Calculated properties

When La3Mn2Sb3O14 (R-3m) is calculated with r2SCAN+U, the valence band effective density of states Nv at room temperature is 5.8e+20 per cm³, the spacing between the uppermost valence band and the next one of like spin is 0.00 eV and the magnitude of the VBM offset between spin channels is 0.70 eV.

When magnesium chromium vanadium sulfide (Mg2Cr3VS8) (R-3m) is calculated with r2SCAN, the valence band effective density of states Nv at room temperature is 5e+19 per cm³, the spacing between the uppermost valence band and the next one of like spin is 0.23 eV and the magnitude of the VBM offset between spin channels is 0.77 eV.

When ZnSnVF6 (P-31c) is calculated with r2SCAN+U, the valence band effective density of states Nv at room temperature is 9.1e+20 per cm³, the spacing between the uppermost valence band and the next one of like spin is 0.00 eV and the magnitude of the VBM offset between spin channels is 2.27 eV.

When potassium vanadium chloride (K3VCl6) (P21/c) is calculated with r2SCAN+U+rVV10, the valence band effective density of states Nv at room temperature is 6.4e+20 per cm³, the spacing between the uppermost valence band and the next one of like spin is 0.00 eV and the magnitude of the VBM offset between spin channels is 0.96 eV.

When hafnium vanadium oxide (HfVO4) (I41md) is calculated with r2SCAN+U, the valence band effective density of states Nv at room temperature is 3.4e+20 per cm³, the spacing between the uppermost valence band and the next one of like spin is 0.00 eV and the magnitude of the VBM offset between spin channels is 0.82 eV.

We ran r2SCAN+U+rVV10 on sodium silver vanadium bromide (NaAgVBr6) (C2) and found that its valence band effective density of states Nv at room temperature is 1.4e+20 per cm³, its spacing between the uppermost valence band and the next one of like spin is 0.26 eV and its magnitude of the VBM offset between spin channels is 0.00 eV.

We ran r2SCAN+U+rVV10 on rubidium indium titanium bromide (RbIn2TiBr6) (P-1) and found that its valence band effective density of states Nv at room temperature is 3.9e+19 per cm³, its spacing between the uppermost valence band and the next one of like spin is 0.65 eV and its magnitude of the VBM offset between spin channels is 0.60 eV.

We ran r2SCAN on sodium copper oxide (Na4CuO3) (Cc) and found that its valence band effective density of states Nv at room temperature is 4.7e+20 per cm³, its spacing between the uppermost valence band and the next one of like spin is 0.00 eV and its magnitude of the VBM offset between spin channels is 0.12 eV.

We ran r2SCAN+U on CaFeTeO6 (P-31c) and found that its valence band effective density of states Nv at room temperature is 1.3e+20 per cm³, its spacing between the uppermost valence band and the next one of like spin is 0.00 eV and its magnitude of the VBM offset between spin channels is 0.77 eV.

When La6CoGe2S14 (P3) is calculated with r2SCAN, the valence band effective density of states Nv at room temperature is 2.2e+20 per cm³, the spacing between the uppermost valence band and the next one of like spin is 0.02 eV and the magnitude of the VBM offset between spin channels is 0.03 eV.

We ran r2SCAN+U on potassium uranium bromide (K2UBr5) (Pnma) and found that its valence band effective density of states Nv at room temperature is 1.6e+21 per cm³, its spacing between the uppermost valence band and the next one of like spin is 0.00 eV and its magnitude of the VBM offset between spin channels is 2.09 eV.

We ran r2SCAN on K3Li2NbF9 (P-3m1) and found that its valence band effective density of states Nv at room temperature is 1.2e+21 per cm³.